Calculated properties

## trigonal Pb$_2$Bi$_2$Te$_5$(0001) (P$\bar{3}$m1, #164), Te termination above Pb
r²SCAN+rVV10 results
cleavage energy: 20.6 meV/Å²
tensile surface stress averaged over directions: 0.4 N/m